{"formula": "monoclinic TiSSe", "sg": "Pc", "xc": "hybrid DFT (HSE06)", "remark": "doubtful: it includes the strain energy of another functional's geometry", "energy relative to the I212121 order [meV/atom]": 0.380}